First-principles data

[r2SCAN meta-GGA] Ta4AlC3 in P63/mmc: unscreened Drude plasma frequency ħω_p = 3.59 eV, minimum principal-axis bare plasma energy ħω_p,min = 2.22 eV, first (lowest) plasmon energy = 22.94 eV, quasi-static Q_LSPR (−ε_1/ε_2) at 633 nm = 0.11, percentage of solar radiation absorbed by an opaque slab = 44 %, visible transmittance T_vis at a film thickness of 10 nm = 29 %
[r2SCAN+rVV10] orthorhombic Ge1 Lu3 Se2 in Immm: atomic volume = 22 Å³ per atom
[HSE06 hybrid DFT] orthorhombic ordered Mg0.5Zn0.5S(0 1 0) slab in Pna21, MgZnS2 termination above MgZnS2, pattern: 1 of 2 that end so, from the bulk band edges: conduction band minimum below the vacuum level = 3.0 eV
[r2SCAN meta-GGA] tetragonal Hf2 Mn1 Pd9 in P4/mmm: density of states at the Fermi level = 0.30 per eV per atom
[r2SCAN+rVV10] Cu2SnTaTe5 in P21/m: calculated E_gap = 0.0 eV
[r2SCAN+rVV10] CsAuSnS3 in C2/m: ΔE_hull = 23 meV atom⁻¹, cohesive energy (E_coh) = 3.62 eV atom⁻¹, ρ = 4.99 g/cc, E_form (SOC) = -0.729 eV atom⁻¹
[r2SCAN+rVV10 with HSE06 band edges] InSe/MoSi2N4 van der Waals heterostructure: conduction-band offset (top layer minus the bottom layer) = -0.477 eV
[r2SCAN+rVV10] tetragonal NbGa3(101)/orthorhombic GeSe(100) (remark: this method failed a lab check: work of separation): interface separation energy = 1.46 J/m^2
[r2SCAN meta-GGA] Mg5In2 in Ibam: averaged Mg self-IFC = 49 N/m, averaged In self-IFC = 70 N/m
[r2SCAN meta-GGA] rhombohedral Ba3 In2 Sr2 in R-3m: μ_0M_s = 0.007 T, spin polarisation P(E_F) = 51 %
[HSE06 + spin-orbit coupling] rhombohedral In1 Sc1 Se2 in R3m: Seebeck coefficient S_a of the undoped material at 300 K = -109 μV/K, Seebeck coefficient S_a of the undoped material at 600 K = -80 μV/K, Seebeck coefficient S_a of the undoped material at 900 K = -60 μV/K, Seebeck coefficient S_c of the undoped material at 300 K = 273 μV/K, Seebeck coefficient S_c of the undoped material at 600 K = 180 μV/K, Seebeck coefficient S_c of the undoped material at 900 K = 159 μV/K
[PBEsol+DMFT] L10 NiFe in P4/mmm: largest local d moment surviving at long times in the paramagnet = 2.075 μ_B, largest unscreened (instantaneous) d-shell local moment = 2.499 μ_B